First-principles data

Formula; Space group; Method; Result
Pd2Sc2O7; Fd-3m; r²SCAN; "rms displacement along one axis at 0 K (Pd) 0.027 Å; rms displacement along one axis at 0 K (Sc) 0.044 Å; rms displacement along one axis at 0 K (O) 0.051 Å"
Y4O4S3; Amm2; r²SCAN; "rms displacement along one axis at 0 K (Y) 0.036 Å; rms displacement along one axis at 0 K (O) 0.053 Å; rms displacement along one axis at 0 K (S) 0.054 Å"